Calculated properties

| formula | symmetry | method | reflectance (450 nm) [%] | reflectance (550 nm) [%] | reflectance (633 nm) [%] | reflectance (650 nm) [%] |
|---|---|---|---|---|---|---|
| CoIrCuGe | F4̄3m, No. 216 | r2SCAN | 49 | 55 | 53 | 55 |
| CuAgAu₄ | C2/m, No. 12 | r2SCAN | 46 | 63 | 81 | 85 |